First-principles data

According to HSE06, V2MgS4 (C2/m) (remark: doubtful: a missing or small moment may come from starting with too little spin, or none) has a unit cell volume of 228.2 Å³, a number of atoms in the cell of 14 and a volume per atom of 16.30 Å³. At the PET-MAD-S 1.6 (machine-learned potential) level, TaSc2AsN4 (P-6m2) shows a unit-cell volume of 88.89 Å³ and a number of atoms in the cell of 8. At the HSE06 level, KZnN2H4F (Cmcm) shows a cell volume (Z = 4) of 490.7 Å³. According to r²SCAN, NaCaCuSiC6 (P3m1) has a unit cell volume (Z = 1) of 137.5 Å³. According to r2SCAN+D3(BJ), CdZn3Se4 (P-43m) has a unit cell volume of 190.2 Å³ and a number of formula units Z of 1. According to r²SCAN, Re3Nb2Ta (P-3m1) has a unit cell volume of 97.32 Å³ and a number of formula units Z of 1. According to r²SCAN, BiGaPt2Zr2 (I-42d) has a unit cell volume of 512.4 Å³, a number of formula units Z of 4 and a volume per atom of 21.35 Å³. At the MACE-MPA-0 (machine-learned potential) level, Mo2WReNb8 (C2/m) shows a volume of the conventional unit cell of 412.0 Å³ and a number of formula units Z of 2. At the optB86b-vdW level, gadolinium orthoferrite perovskite shows a cell volume (20 atoms) of 228.8 Å³ and a volume per atom of 11.44 Å³. According to r²SCAN, Re6CsS8Br3 (P21/c) has a unit cell volume of 1849 Å³ and a number of atoms in the cell of 72. At the PET-OMAD-S (machine-learned potential) level, Mn2P (I4/mcm) shows a volume of the unit cell of 125.7 Å³, a number of atoms in the cell of 12 and a volume per atom of 10.47 Å³. At the AFQMC level, cubic perovskite calcium zirconium oxide shows a unit cell volume of 68.99 Å³ and a number of formula units Z of 1. At the GGA-PBE level, CrBaK5As4 (Cc) shows a volume of the unit cell of 1491 Å³, a number of atoms in the cell of 44 and a volume per atom of 33.89 Å³. According to GFN1-xTB (tight binding), ordered AlP0.5As0.5 (R3m) has a conventional cell volume (hexagonal axes) of 257.4 Å³, a number of atoms in the cell of 12 and a volume per atom of 21.45 Å³. According to r2SCAN+rVV10, Bi4SnIn4 (I4/m) has a unit cell volume (18 atoms) of 516.6 Å³. According to r²SCAN, Al2RbPS6 (I4cm) has a unit cell volume (Z = 4) of 1174 Å³. According to BLYP, strontium nitride fluoride (R-3m) has a unit cell volume (hexagonal axes) of 241.5 Å³ and a number of formula units Z of 3. At the r²SCAN level, Ir3YLa5 (Cm) shows a cell volume V (18 atoms) of 588.1 Å³ and a volume per atom of 32.67 Å³. According to GGA-PBEsol, Fe2LaCeSi2 (P4mm) has a conventional cell volume of 110.1 Å³ and a number of formula units Z of 1. According to r2SCAN+U, Ir2MnO5 (C2/m) has a volume of the conventional unit cell (Z = 20) of 1746 Å³. According to HSE06, InCdZnNaS4 (P1) has a unit cell volume of 195.8 Å³, a number of atoms in the cell of 8 and a volume per atom of 24.48 Å³. According to r²SCAN, Ca4LaBi3O (P4/mmm) has a unit cell volume of 259.0 Å³, a number of formula units Z of 1 and a volume per atom of 28.78 Å³. At the r²SCAN level, orthorhombic perovskite gadolinium orthogallate shows a volume of the unit cell (Z = 4) of 224.4 Å³. At the GGA-PBEsol level, CoTiGe (P63/mmc) shows a unit cell volume of 77.88 Å³ and a number of atoms in the cell of 6. According to r2SCAN+rVV10, La5Te7 (C2/m) has a conventional cell volume (24 atoms) of 876.5 Å³. At the GGA-PBE level, HfSnO4 (P-421m) shows a unit cell volume (12 atoms) of 152.2 Å³. According to r2SCAN+D4, BiBr3 (Cmcm) has a conventional cell volume of 481.6 Å³ and a number of atoms in the cell of 16. According to r2SCAN+rVV10, PdCsBr3 (Pm-3m) has a unit-cell volume (5 atoms) of 143.8 Å³. At the HISS level, RhIrSrS6 (P312) (remark: doubtful: it relaxed to a cell whose proportions differ from the given one's by over 8%) shows a conventional cell volume (9 atoms) of 176.0 Å³. According to r2SCAN+D4, Nb3Br7 (I4/mmm) has a cell volume of 1156 Å³ and a number of atoms in the cell of 40. According to MACE-MPA-0 (machine-learned potential), SnCu4SiO8 (I-4) has a cell volume of 350.0 Å³ and a number of formula units Z of 2. At the HSE06 level, NiCoFe4 (P2/m) shows a unit cell volume (Z = 1) of 72.62 Å³.